Computed values

| crystal | symmetry | case | method | Sommerfeld coefficient [mJ/(mol K²)] |
|---|---|---|---|---|
| Mo2Ga2C | No. 194 | -0.8% [0001] uniaxial strain | PBEsol+DMFT | 4.885 |
| ZrTiPd | No. 107 | - | PBEsol+DMFT | 7.116 |
| ordered W0.5Mo0.5Al | No. 99 | - | PBEsol+DMFT | 2.114 |
| TaTiMn4Al2 | No. 123 | - | PBEsol+DMFT | 76.488 |
| WCoCuAl | No. 99 | - | PBEsol+DMFT | 6.096 |
| YCo3Ni2 | No. 191 | - | PBEsol+DMFT | 74.46 |
| VP4 | C2/m | (001) surface, 4.9 Å film | PBEsol+DMFT | 9.625 |
| Ni5InP | No. 123 | - | PBEsol+DMFT | 4.711 |
| CrCo2 | P21/m | - | PBEsol+DMFT | 10.524 |
| ScIr2NiB | No. 123 | - | PBEsol+DMFT | 1.780 |
| ordered ScRh2Ga0.5Al0.5 | No. 123 | - | PBEsol+DMFT | 1.296 |
| Co2Ag2Ru | No. 107 | - | PBEsol+DMFT | 56.95 |
| Pt5NiCu6 | Immm | - | PBEsol+DMFT | 35.59 |
| CuNiCrS4 | No. 23 | - | PBEsol+DMFT | 11.263 |
| RuIr2Co | - | film with its surfaces parallel to the (100) planes, t_film ≈ 8 Å, surface ∥ parent {110}_tet | PBEsol+DMFT | 23.260 |
| FeSc2Si2 | P4/mbm | - | PBEsol+DMFT | 17.515 |
| TiSe2 | P63/mmc | - | PBEsol+DMFT | 1.500 |
| NiSn4 | P4/nbm | (100) surface, 6.3 Å film | PBEsol+DMFT | 3.555 |
| LaNi2GeSb(110) slab | No. 129 | thickness t = 4.3 Å | PBEsol+DMFT | 9.970 |
| NbV5 | No. 12 | - | PBEsol+DMFT | 33.498 |
| Ni2AgCuIn8 | P422 | (110) surface, 4.6 Å film | PBEsol+DMFT | 17.78 |
| LaNi2SbN | No. 63 | - | PBEsol+DMFT | 10.245 |
| VNiSb | No. 62 | using the VNiAs cell parameters | PBEsol+DMFT | 6.360 |
| Ta5Fe(110) slab | No. 123 | thickness t = 4.5 Å | PBEsol+DMFT | 13.482 |